orthorhombic BeO$_{4}$ScY (Pnma) by r²SCAN => unit cell volume (28 atoms) 329.8 Å³
monoclinic GeTe$_{6}$Ti (C2/m) by r2SCAN+rVV10 => conventional cell volume 952.6 Å³, number of atoms in the cell 32